| formula | symmetry | system | theory | result |
|---|---|---|---|---|
| LaGaSe₂ | Pm | - | r2SCAN+rVV10 | main component V_zz of the EFG tensor at La 1.61 ×10²¹ V/m²; η_Q(La) 0.39; magnitude of the La quadrupole coupling constant 7.99 MHz; highest La NQR frequency 1.69 MHz; main component V_zz of the EFG tensor at Ga -9.21 ×10²¹ V/m²; η_Q(Ga) 0.25 |
| W2S3Te | C2/m | sheet, 2 layers | PET-MAD-S 1.6+D3(BJ) (machine-learned potential) | cleaving energy 0.47 J/m^2 |